r2SCAN gives ordered Ta0.5Nb1.5GaC (P3m1) a nearest neighbours (Ta–C) of 2.17 Å, a nearest neighbours (Nb–C) of 2.18 Å, a nearest neighbours (Nb–Ga) of 2.82 Å and a nearest neighbours (Ta–Ga) of 2.82 Å.

r2SCAN predicts that RhFeCuS4 (P4_122) has a nearest neighbours (Cu–S) of 2.26 Å, a nearest neighbours (Fe–S) of 2.31 Å and a nearest neighbours (Rh–S) of 2.36 Å.

r²SCAN+rVV10 gives C11H11NO5Zn (P-1) a nearest neighbours (H–C) of 1.08 Å, a nearest neighbours (C–O) of 1.25 Å, a nearest neighbours (N–C) of 1.32 Å, a nearest neighbours (C–C) of 1.38 Å and a nearest neighbours (Zn–O) of 2.00 Å.

r2SCAN predicts that Al3RhY2 (R-3m) has a nearest neighbours (Rh–Al) of 2.71 Å and a nearest neighbours (Y–Al) of 3.17 Å.